Calculated properties

Calculations on In5Ag2Mg4 (space group #10) with r2SCAN yield a unit cell volume (Z = 1) of 239.6 Å³. With PBEsol, we obtain for Hg2Mg2S3Te (space group #47) a unit cell volume of 169.9 Å³ and a number of formula units Z of 1.